Simulation summary

PBEsol+SOC predicts that TiHfZr2 (P4/mmm) (on the lattice of ScHfZr2) has a density of states within about 0.2 eV of the Fermi energy of 1.710 states/eV per atom and an average Fermi velocity of 3.455 10⁵ m/s.
r2SCAN+rVV10 predicts that K2CaNpSe4 (P2/m) has a me* (DOS) of 5.2 m_0, a conduction band effective density of states Nc at 300 K of 3e+20 per cm³, an energy separation to the next conduction band of the same spin of 0.00 eV, a spin splitting between the conduction band edges of 0.85 eV, a mh* of 1.4 m_0 and a density of states effective mass of holes of 1.3 m_0.
r2SCAN with HSE06 band edges gives a cadmium-on-barium antisite (CdBa) in Ta2CdBa3O9 (P-3m1, no. 164) (site 1a at 0 0 0) a (+2/0) CTL above the VBM of 0.88 eV, a (+2/0) CTL below the CBM of 4.21 eV, a (0/−1) CTL above the VBM of 3.94 eV, a (0/−1) CTL below the CBM of 1.16 eV, a (−1/−2) CTL above the VBM of 3.99 eV and a (−1/−2) CTL below the CBM of 1.11 eV.
PET-OMat-S (machine-learned potential) predicts that IrCo3Mo4 (Pmm2, no. 25) (at 4 GPa) has a mean atomic volume of 13.3 Å3/atom.
r2SCAN predicts that Al3CuCo2 (P4/mmm, no. 123) has an average volume of cobalt atoms by Bader partitioning of 18.5 Å^3, an average volume of copper atoms by Bader partitioning of 17.0 Å^3 and an average volume of aluminum atoms by Bader partitioning of 5.8 Å^3.
r2SCAN+rVV10 gives SnSr2Ge (Amm2, no. 38) a net magnetization of 0.00 μB/atom.
phonons alone in PBEsol, with the spins held in order, at 300 K gives CuNiCoFe (Pmmm, no. 47) a phonon contribution to the electrical resistivity at 300 K of 2.95 micro-ohm cm and a mean free path of conduction electrons at 300 K limited by lattice vibrations alone of 48.3 nm.
HSE06 gives Sn2Pd4La (I4/mcm, no. 140) (remark: doubtful: it includes the strain energy of another functional's geometry) a formation enthalpy of -0.91 eV/atom.
r2SCAN+U+rVV10 gives CrInK2Br6 (P21/c, no. 14) a net magnetization of 0.00 μB/atom.
r2SCAN gives GaNi6Mo (P4/mmm, no. 123) a nearest-neighbour Mo–Ni distance of 2.52 angstrom, a nearest-neighbour Ni–Ga distance of 2.52 angstrom and a first-neighbor distance r(Ni–Ni) of 2.52 angstrom.
WC gives MnLi2Br4 (Cmmm, no. 65) a formation enthalpy of -1.31 eV/atom.
r2SCAN shifted to the HSE06 gap predicts that KAsTeO6 (P312) has a real part of the refractive index at 589 nm with the electric field perpendicular to c of 1.78 and a real part of the refractive index for E ∥ c at 589 nm of 1.70.
r2SCAN gives Ca3Cu11 (Immm) a hyperbolic window width of 0.00 eV and an average imaginary part of the interband relative permittivity (800–2500 nm) of 35.
r2SCAN+rVV10 predicts that Au3Cs8Br4Cl (R-3m, no. 166) has a theoretical band gap of 3.35 eV.
r2SCAN gives LiBaIrF6 (P312) an average volume of lithium atoms by Bader partitioning of 3.0 Å^3, an average volume of barium atoms by Bader partitioning of 26.2 Å^3, an average volume of iridium atoms by Bader partitioning of 14.3 Å^3 and an average volume of fluorine atoms by Bader partitioning of 15.5 Å^3.
r2SCAN with HSE06 band edges predicts that interstitial O in Ca2ZrO4 (Pbam) (remark: further charges may be stable) has a ZPL of the conduction-band-to-defect transition (initial charge state -1) of 3.20 eV, a lattice relaxation energy for electron capture by the -1 charge state of 1.51 eV, an average phonon energy ⟨ħω⟩ for electron trapping at a defect of charge -1 of 60 meV, a lower bound on the electron–phonon coupling strength (Huang–Rhys S) for electron capture at defect charge -1 of 25.1, a classical electron capture barrier for charge state -1 of 0.47 eV and an Eem (radiative e⁻ capture, initial charge -1) of 1.69 eV.
HSE06 predicts that Cl on C's site next to interstitial F in 4H-SiC (P63mc) (remark: shallow levels aren't counted) has a highest stable charge state of 2 e and a most negative thermodynamically stable charge state of -1 e.
r2SCAN predicts that SrPdO5P (C2/c, no. 15) has an ε″ (interband, 3 eV) of 2.8 and an ε″ (interband, 5 eV) of 0.83.
r2SCAN predicts that Al3IrMg3Ge2 (P-62m, no. 189) has a formation enthalpy of -0.43 eV/atom.
r2SCAN predicts that PtPdHfMg (F-43m, no. 216) has a wavelength of the reflectance dip of 420 nm and a R_min at the reflectivity dip of 31 %.
r2SCAN+rVV10 predicts that In2MgCuTe4 (I-42m, no. 121) has a color coordinate L* of 60, an a* (CIELAB colour) of -1, a CIELAB b* of 1 and a chroma C* of 1.
r2SCAN predicts that In5RhY3 (P-62m, no. 189) has a wavelength of the reflectance dip of 500 nm and a R_min at the reflectivity dip of 47 %.
r2SCAN predicts that TlSeO4 (R32, no. 155) has an oxygen 2p occupation number per atom of 4.8 and a mean energy of the filled oxygen 2p states measured from the valence band edge of -2.45 eV.
r2SCAN predicts that ZnTl2I4 (P21, no. 4) (remark: signs depend on the cell's orientation) has a second harmonic generation (SHG) coefficient d22 of -9.77 pm/V, a second harmonic generation (SHG) coefficient d23 of 4.26 pm/V, a second harmonic generation (SHG) coefficient d16 of 2.07 pm/V and a second harmonic generation (SHG) coefficient d14 of -0.28 pm/V.